{"compound": "Pt2Cu3Au", "space_group": "P4/mmm", "method": "DFT (r2SCAN)", "calculated electronic band gap [eV]": 0.0}